| Compound | Space group | Theory | Volume [A^3/atom] |
|---|---|---|---|
| Cd3HgZn6S10 | Pm, no. 6 | HSE06 hybrid DFT | 22.2 |
| Ge3SSeTe | Cm, no. 8 | r2SCAN meta-GGA | 24.6 |
| GeSi7 | R3, no. 146 | DFT-LDA | 18.0 |
| Zr2Mn5B4 | Fmmm, no. 69 | r2SCAN meta-GGA | 11.5 |